## LaSb₂O₄I in P4/mmm
mBEEF results
volume of the conventional unit cell (8 atoms): 148.3 Å³